Within r2SCAN+SOC, p-type transport in KLuS₂ [R-3m] is found to have a highest power factor over relaxation time (300 K) of 8.8 ×10¹⁰ W/(m K² s), a highest power factor over relaxation time (600 K) of 22 ×10¹⁰ W/(m K² s) and a highest power factor over relaxation time (900 K) of 37 ×10¹⁰ W/(m K² s).

Within r²SCAN, HoOCl [P4/nmm] is found to have a bulk modulus of 79 GPa.

PdAlCr₄S₈ [I-4m2] was studied in r2SCAN and PBEsol+U, where its elastic constant (C11) equals 164 GPa, its elastic constant (C12) equals 72.7 GPa, its elastic constant (C13) equals 69.1 GPa, its elastic constant (C33) equals 128 GPa, its elastic constant (C44) equals 41.5 GPa and its elastic constant (C66) equals 43.6 GPa.

Within AM05, Co₂PtNi [I4/mmm] (remark: doubtful: it includes the strain energy of another functional's geometry) is found to have a formation energy of -0.04 eV per atom.